First-principles data

According to r2SCAN, Al₃Ga₄Ba [P4/mmm, no. 123] has an energy above the hull (EAH) of 68 meV per atom, a cohesive energy of 3.27 eV per atom, a D(E_F) of 0.25 per eV per atom, a bare electronic specific heat coefficient γ of 4.72 mJ/(mol K²) and a crystallographic density D_x of 4.78 g/cm3.